{"compound": "In2BaAs2", "space_group": "P2/m, monoclinic", "method": "AMSET without the carriers' screening of phonons (r²SCAN's bands fitted to HSE06's, with spin-orbit coupling)", "electron mobility at 600 K (AMSET) [cm² V⁻¹ s⁻¹]": 222, "n-type PF_max at 600 K calculated with AMSET [μW/(cm K²)]": 5.8, "AMSET thermopower at n = 10¹⁹ cm⁻³ and T = 600 K [μV K⁻¹]": -151, "zT_max (n-type, 600 K, assumed κ_lat)": 0.28, "μ_e (AMSET, 600 K, second-best axis) [cm² V⁻¹ s⁻¹]": 279, "inverse electron lifetime due to polar phonons in the impurity-free crystal at 600 K [per ps]": 53.4}
{"compound": "Ce3La7Ca3N13", "space_group": "R3, rhombohedral", "system": "temperature: 600, bands: hse06, carriers: electrons, doping: 19", "method": "AMSET without the carriers' screening of phonons (r²SCAN's bands fitted to HSE06's, with spin-orbit coupling)", "electron mobility at 600 K (AMSET) [cm² V⁻¹ s⁻¹]": 17, "μ_e (AMSET, 600 K, second-best axis) [cm² V⁻¹ s⁻¹]": 16, "polar optical phonon (POP) fraction of intrinsic electron scattering at 600 K [%]": 95, "inverse electron lifetime due to polar phonons in the impurity-free crystal at 600 K [per ps]": 162.4, "μ_e (n = 10¹⁹ cm⁻³, 600 K, AMSET) [cm² V⁻¹ s⁻¹]": 17, "AMSET n-type conductivity at 600 K for n = 10¹⁹ cm⁻³ [S/cm]": 27}